With r2SCAN+rVV10 with HSE06 band edges, we obtain for monolayer ZrSSe stacked on monolayer MoSTe (remark: unreliable, as it has next to no gap; this method failed a lab check: barrier for holes) a hole barrier from the lower sheet into the upper of 1.081 eV.
Calculations on monolayer InSe stacked on monolayer Mo0.5W0.5S2 with r2SCAN+rVV10 with HSE06 band edges (remark: this method failed a lab check: barrier for holes) yield a hole barrier from the lower sheet into the upper of 0.368 eV.
Calculations on Mo0.25W0.75S2 on ZrSeS with r2SCAN+rVV10 with HSE06 band edges (remark: this method failed a lab check: barrier for holes) yield a hole barrier from the lower sheet into the upper of -0.250 eV.
With r2SCAN+rVV10 with HSE06 band edges, we obtain for monolayer BN stacked on monolayer ZrSeS (remark: this method failed a lab check: barrier for holes) a hole barrier from the lower sheet into the upper of 0.444 eV.
With r2SCAN+rVV10 with HSE06 band edges, we obtain for monolayer GaTe stacked on monolayer HfNCl (remark: this method failed a lab check: barrier for holes) a hole barrier from the lower sheet into the upper of -1.888 eV.
With r2SCAN+rVV10 with HSE06 band edges, we obtain for monolayer PtSeTe stacked on monolayer Mo0.5W0.5Se2 (remark: this method failed a lab check: barrier for holes) a hole barrier from the lower sheet into the upper of -0.539 eV.
With r2SCAN+rVV10 with HSE06 band edges, we obtain for monolayer Bi2Te3 stacked on monolayer GeI2 (remark: this method failed a lab check: barrier for holes) a hole barrier from the lower sheet into the upper of -0.650 eV.
Calculations on monolayer GeI2 stacked on monolayer SnS with r2SCAN+rVV10 with HSE06 band edges (remark: this method failed a lab check: barrier for holes) yield a hole barrier from the lower sheet into the upper of 1.190 eV.
Calculations on monolayer WSe2 stacked on monolayer PtSeS with r2SCAN+rVV10 with HSE06 band edges (remark: this method failed a lab check: barrier for holes) yield a hole barrier from the lower sheet into the upper of -1.363 eV.
With r2SCAN+rVV10 with HSE06 band edges, we obtain for monolayer WS2 stacked on monolayer MoSe2 (remark: this method failed a lab check: barrier for holes) a hole barrier from the lower sheet into the upper of 0.224 eV.
Calculations on monolayer WSi2N4 stacked on monolayer GaSe with r2SCAN+rVV10 with HSE06 band edges (remark: this method failed a lab check: barrier for holes) yield a hole barrier from the lower sheet into the upper of -0.625 eV.
With r2SCAN+rVV10 with HSE06 band edges, we obtain for HfNBr on SnSb2Te4 (remark: this method failed a lab check: barrier for holes) a hole barrier from the lower sheet into the upper of 2.01 eV.
With r2SCAN+rVV10 with HSE06 band edges, we obtain for monolayer SnS2 stacked on monolayer In2Se3-oct (remark: this method failed a lab check: barrier for holes) a hole barrier from the lower sheet into the upper of 0.487 eV.
Calculations on monolayer HfSSe stacked on monolayer HfS2 with r2SCAN+rVV10 with HSE06 band edges (remark: this method failed a lab check: barrier for holes) yield a hole barrier from the lower sheet into the upper of -0.674 eV.